r²SCAN gives orthorhombic SnSrO3 (Pnma, orthorhombic) an energy above the convex hull of 0.0 meV atom⁻¹, an atomization energy per atom of 5.20 eV atom⁻¹, a density of 6.37 g/cm^3 and a formation energy per atom including spin-orbit coupling of -2.477 eV atom⁻¹. In the lab, it shows a density of 6.434 g/cm³ (perovskite, from unit-cell volume).
r2SCAN+rVV10 gives PaBr3 (P-1, triclinic) an energy above the convex hull of 84 meV atom⁻¹, an atomization energy per atom of 4.38 eV atom⁻¹, a density of 5.74 g/cm^3 and a formation energy per atom including spin-orbit coupling of -1.538 eV atom⁻¹.
r2SCAN+rVV10 predicts that Pr(NO3)3·6H2O (P-1, triclinic) (remark: 4f levels left out) has an energy above the convex hull of 0.0 meV atom⁻¹ and a density of 2.41 g/cm^3.
r2SCAN+rVV10 gives NbTl3Se4 (I-43m, cubic) an energy above the convex hull of 0.0 meV atom⁻¹, an atomization energy per atom of 3.76 eV atom⁻¹, a density of 6.99 g/cm^3 and a formation energy per atom including spin-orbit coupling of -0.624 eV atom⁻¹.
r2SCAN+rVV10 predicts that IrBr3 (P-31m) has an energy above the convex hull of 10 meV atom⁻¹, an atomization energy per atom of 3.39 eV atom⁻¹, a density of 6.73 g/cm^3 and a formation energy per atom including spin-orbit coupling of -0.376 eV atom⁻¹. When IrBr3 (C2/m) is measured, the cohesive energy is 3.06 eV per atom (heats of formation) and the formation enthalpy is -177.8 kJ/mol, or -0.4607 eV/atom (298.15 K). When IrBr3 (monoclinic, C2/m) is measured, the density is 6.82 g/cm³ (298 K).
r²SCAN gives Cu5AgF12 (P-1, triclinic) an energy above the convex hull of 8 meV atom⁻¹, an atomization energy per atom of 3.57 eV atom⁻¹ and a density of 5.01 g/cm^3.
r²SCAN gives AlBiTeO6 (P-31c, trigonal) an energy above the convex hull of 0.0 meV atom⁻¹, an atomization energy per atom of 4.63 eV atom⁻¹, a density of 6.81 g/cm^3 and a formation energy per atom including spin-orbit coupling of -1.764 eV atom⁻¹.
r²SCAN gives Pu2CeK3O9 (Cm, monoclinic) an energy above the convex hull of 49 meV atom⁻¹, an atomization energy per atom of 5.36 eV atom⁻¹, a density of 6.16 g/cm^3 and a formation energy per atom including spin-orbit coupling of -2.842 eV atom⁻¹.
r2SCAN+U+rVV10 gives CrCsH2F6 (C2/c, monoclinic) an energy above the convex hull of 41 meV atom⁻¹ and a density of 3.65 g/cm^3.
r2SCAN+rVV10 gives Rb3HSe (Pm-3m, cubic) an energy above the convex hull of 26 meV atom⁻¹, an atomization energy per atom of 2.35 eV atom⁻¹ and a density of 3.63 g/cm^3.
r²SCAN gives Na2Tl2OsO6 (C2/m) an energy above the convex hull of 35 meV atom⁻¹, an atomization energy per atom of 4.08 eV atom⁻¹, a density of 7.20 g/cm^3 and a formation energy per atom including spin-orbit coupling of -1.194 eV atom⁻¹.
r²SCAN predicts that SrP2 (P2_1/c, monoclinic) has an energy above the convex hull of 0.0 meV atom⁻¹, an atomization energy per atom of 3.81 eV atom⁻¹ and a density of 3.38 g/cm^3.